Simulation summary

| compound | symmetry | case | method | remark | result |
|---|---|---|---|---|---|
| Sr4RhTaO8 | No. 65 | - | DFT (r2SCAN) | - | elastic modulus c44 58.9 GPa; elastic modulus c55 122 GPa; elastic modulus c66 63.6 GPa |
| CaNbO4 | No. 2 | (0 0 1) surface plane, outermost layer 2 O, subsurface Ca, from the bulk band edges | DFT (r2SCAN) | - | surface EA 4.35 eV |
| LaNiB | No. 198 | - | DFT (r2SCAN) | - | volumetric mass density 7.19 g/cm^3; E_hull (compound itself excluded from the hull) 86 meV/atom; atomisation energy per atom 5.27 eV atom⁻¹; DOS at the Fermi level 0.38 per eV per atom |
| Mn2Au6Ga | No. 136 | - | DFT (r2SCAN) | - | volume per atom 16.8 Å³ per atom |
| Ca2Zn3GaGe4 | No. 115 | - | DFT (r2SCAN) | - | volume per atom 19.6 Å³ per atom |
| epsilon-Fe2N | - | Cu at infinite dilution | DFT (r2SCAN) | it replaces Fe; with a chemical potential of -0.04 eV for the replaced atom | solution energy relative to the elemental solute 0.68 eV |
| ordered Cs1.5K0.5Se | No. 115 | - | r2SCAN+rVV10 | - | electron effective mass 0.35 m₀ |
| IrSbTe | No. 198 | - | r2SCAN with spin–orbit coupling | The undoped crystal's own electrons and holes change the coefficient by 10 μV/K or more up to 10¹⁸ per cm³ at 900 K, and the second set's often at heavier doping and lower temperature too. Those values hang on the gap, and on giving electrons and holes the same relaxation time. r2SCAN usually makes a gap too narrow. HSE06 gives these bands a gap of 1.22 eV | thermoelectric power of the undoped crystal at 600 K with density-of-states scattering -146 μV/K; thermoelectric power of the undoped crystal at 900 K with density-of-states scattering -162 μV/K |